First-principles data

* (210)-oriented CuGeTi surface (Pnma, #62), slab: large: the study of adsorption in BEEF-vdW (on RPBE's structures) spread of the adsorption energy of H over BEEF-vdW's ensemble 0.06 eV
* (101̄0)-oriented ordered NiSe₀.₅S₀.₅ surface (R3m, #160), slab: large: the study of adsorption in BEEF-vdW (on RPBE's structures) spread of the adsorption energy of H over BEEF-vdW's ensemble 0.15 eV, spread of the adsorption energy of S over BEEF-vdW's ensemble 0.11 eV, spread of the adsorption energy of H less that of S over BEEF-vdW's ensemble 0.20 eV